DFT results

AlNpO3 (R-3c) / r2SCAN+U / magnitude of e²qQ/h at the O site: 0.841 MHz / O NQR frequency ν_NQR (highest line): 0.248 MHz
CaCr6S8 (R-3) / r²SCAN / magnitude of e²qQ/h at the Cr site: 7.36 MHz / Cr NQR frequency ν_NQR (highest line): 4.08 MHz
C7H5KOS (C2/c) / r2SCAN+rVV10 / magnitude of e²qQ/h at the O site: 9.23 MHz / O NQR frequency ν_NQR (highest line): 2.74 MHz / main component Vzz of the EFG tensor at S: 17.4 ×10²¹ V/m² / electric field gradient asymmetry η at the sulfur nucleus: 0.78 / magnitude of e²qQ/h at the S site: 29.3 MHz / S NQR frequency ν_NQR (highest line): 16.0 MHz
Sc3Mg2Hf2 (Cmmm) / r²SCAN / magnitude of e²qQ/h at the Hf site: 738 MHz / Hf NQR frequency ν_NQR (highest line): 148 MHz
K2Pb(OH)6 (R-3) / r²SCAN / magnitude of e²qQ/h at the H site: 0.246 MHz / H NQR frequency ν_NQR (highest line): 0.188 MHz
Cs2LiIrBr6 (P-3m1) / r2SCAN+rVV10 / magnitude of e²qQ/h at the Li site: 0.014 MHz / Li NQR frequency ν_NQR (highest line): 0.007 MHz / main component Vzz of the EFG tensor at Br: 40.0 ×10²¹ V/m² / electric field gradient asymmetry η at the bromine nucleus: 0.12 / magnitude of e²qQ/h at the Br site: 299 MHz / Br NQR frequency ν_NQR (highest line): 150 MHz
Ta2BAs (P6_3/mmc) / r²SCAN / magnitude of e²qQ/h at the B site: 0.126 MHz / B NQR frequency ν_NQR (highest line): 0.063 MHz / main component Vzz of the EFG tensor at As: -1.83 ×10²¹ V/m² / electric field gradient asymmetry η at the arsenic nucleus: 0.00 / magnitude of e²qQ/h at the As site: 13.8 MHz / As NQR frequency ν_NQR (highest line): 6.89 MHz
NaVCl2F4 (C2/m) / r²SCAN / magnitude of e²qQ/h at the V site: 7.23 MHz / V NQR frequency ν_NQR (highest line): 1.55 MHz / main component Vzz of the EFG tensor at Cl: 12.0 ×10²¹ V/m² / electric field gradient asymmetry η at the chlorine nucleus: 0.00 / magnitude of e²qQ/h at the Cl site: 23.6 MHz / Cl NQR frequency ν_NQR (highest line): 11.8 MHz
SmNi2As2 (I4/mmm) / r²SCAN / magnitude of e²qQ/h at the As site: 116 MHz / As NQR frequency ν_NQR (highest line): 57.8 MHz
Ti3Nb3Sb2 (R32) / r²SCAN / magnitude of e²qQ/h at the Nb site: 41.6 MHz / Nb NQR frequency ν_NQR (highest line): 6.91 MHz / main component Vzz of the EFG tensor at Sb: 0.49 ×10²¹ V/m² / electric field gradient asymmetry η at the antimony nucleus: 0.00 / magnitude of e²qQ/h at the Sb site: 6.49 MHz / Sb NQR frequency ν_NQR (highest line): 1.95 MHz
CaSnRuO6 (P-31c) / r²SCAN / magnitude of e²qQ/h at the O site: 2.78 MHz / O NQR frequency ν_NQR (highest line): 0.790 MHz
C3H6AuIN2S (P2_1/c) / r2SCAN+rVV10 / magnitude of e²qQ/h at the I site: 931 MHz / I NQR frequency ν_NQR (highest line): 279 MHz
CsCuNiF5 (Imma) / r2SCAN+U / magnitude of e²qQ/h at the Cu site: 49.9 MHz / Cu NQR frequency ν_NQR (highest line): 24.9 MHz / main component Vzz of the EFG tensor at Ni: -1.54 ×10²¹ V/m² / electric field gradient asymmetry η at the nickel nucleus: 0.14 / magnitude of e²qQ/h at the Ni site: 6.02 MHz / Ni NQR frequency ν_NQR (highest line): 3.02 MHz
CeAsOSe2 (P2_1/m) / r²SCAN / magnitude of e²qQ/h at the O site: 0.500 MHz / O NQR frequency ν_NQR (highest line): 0.142 MHz
La2Pd2In (P4/mbm) / r²SCAN / magnitude of e²qQ/h at the Pd site: 192 MHz / Pd NQR frequency ν_NQR (highest line): 54.5 MHz / main component Vzz of the EFG tensor at In: 5.94 ×10²¹ V/m² / electric field gradient asymmetry η at the indium nucleus: 0.00 / magnitude of e²qQ/h at the In site: 111 MHz / In NQR frequency ν_NQR (highest line): 18.5 MHz
LaPdCuIn (R3m) / r²SCAN / magnitude of e²qQ/h at the Pd site: 154 MHz / Pd NQR frequency ν_NQR (highest line): 46.2 MHz / main component Vzz of the EFG tensor at Cu: 6.78 ×10²¹ V/m² / electric field gradient asymmetry η at the copper nucleus: 0.00 / magnitude of e²qQ/h at the Cu site: 36.0 MHz / Cu NQR frequency ν_NQR (highest line): 18.0 MHz
C12H2F8N2S4 (P21/c) / r2SCAN+rVV10 / magnitude of e²qQ/h at the N site: 4.81 MHz / N NQR frequency ν_NQR (highest line): 4.12 MHz
RbCeCuSe3 (Cmcm) / r2SCAN+rVV10 / magnitude of e²qQ/h at the Cu site: 1.40 MHz / Cu NQR frequency ν_NQR (highest line): 0.710 MHz
Ti2TaRh5 (Pbam) / r²SCAN / magnitude of e²qQ/h at the Ta site: 909 MHz / Ta NQR frequency ν_NQR (highest line): 194 MHz
ThI3Cl (C2/m) / r2SCAN+rVV10 / magnitude of e²qQ/h at the Cl site: 9.55 MHz / Cl NQR frequency ν_NQR (highest line): 5.44 MHz
Ba2Pd2Ag (C2/c) / r²SCAN / magnitude of e²qQ/h at the Pd site: 202 MHz / Pd NQR frequency ν_NQR (highest line): 55.9 MHz / main component Vzz of the EFG tensor at Ag: -11.3 ×10²¹ V/m² / electric field gradient asymmetry η at the silver nucleus: 0.02
TiCu8Zn2 (C2/m) / r²SCAN / magnitude of e²qQ/h at the Zn site: 2.74 MHz / Zn NQR frequency ν_NQR (highest line): 0.731 MHz
La2Au4Ga3Bi (P-4m2) / r²SCAN / magnitude of e²qQ/h at the Bi site: 246 MHz / Bi NQR frequency ν_NQR (highest line): 41.0 MHz
NaMn3(CO3)4 (R32) / r2SCAN+U / magnitude of e²qQ/h at the Mn site: 11.6 MHz / Mn NQR frequency ν_NQR (highest line): 3.43 MHz
Au6Zn2In (C2/m) / r²SCAN / magnitude of e²qQ/h at the In site: 226 MHz / In NQR frequency ν_NQR (highest line): 37.4 MHz
TaV2Ir (P4_2/mmc) / r²SCAN / magnitude of e²qQ/h at the V site: 2.50 MHz / V NQR frequency ν_NQR (highest line): 0.511 MHz
BaCuGa (P2_13) / r²SCAN / magnitude of e²qQ/h at the Cu site: 33.8 MHz / Cu NQR frequency ν_NQR (highest line): 16.9 MHz / main component Vzz of the EFG tensor at Ga: 8.96 ×10²¹ V/m² / electric field gradient asymmetry η at the gallium nucleus: 0.00 / magnitude of e²qQ/h at the Ga site: 37.0 MHz / Ga NQR frequency ν_NQR (highest line): 18.5 MHz
LaSF (Pnma) / r²SCAN / magnitude of e²qQ/h at the S site: 1.72 MHz / S NQR frequency ν_NQR (highest line): 0.971 MHz / main component Vzz of the EFG tensor at F: -3.67 ×10²¹ V/m² / electric field gradient asymmetry η at the fluorine nucleus: 0.05
BaZn(CO3)F2 (P63/m) / r²SCAN / magnitude of e²qQ/h at the Zn site: 7.34 MHz / Zn NQR frequency ν_NQR (highest line): 2.20 MHz / main component Vzz of the EFG tensor at C: 3.05 ×10²¹ V/m² / electric field gradient asymmetry η at the carbon nucleus: 0.00 / main component Vzz of the EFG tensor at O: 11.7 ×10²¹ V/m² / electric field gradient asymmetry η at the oxygen nucleus: 0.58
CsRbPuO3 (C2/c) / r2SCAN+U / magnitude of e²qQ/h at the Rb site: 18.3 MHz / Rb NQR frequency ν_NQR (highest line): 9.13 MHz
C10H10FNO3S (P-1) / r2SCAN+rVV10 / magnitude of e²qQ/h at the S site: 34.1 MHz / S NQR frequency ν_NQR (highest line): 17.4 MHz / main component Vzz of the EFG tensor at F: 27.5 ×10²¹ V/m² / electric field gradient asymmetry η at the fluorine nucleus: 0.13
SrIn2F6 (C2/c) / r²SCAN / magnitude of e²qQ/h at the In site: 384 MHz / In NQR frequency ν_NQR (highest line): 62.4 MHz